Simulation summary

| Formula | Space group | Theory | Remark | Net moment [μB/formula unit] |
|---|---|---|---|---|
| TmMn2Ge2 | I4/mmm | HSE03 | other calculations of this phase find no net moment | 9.25 |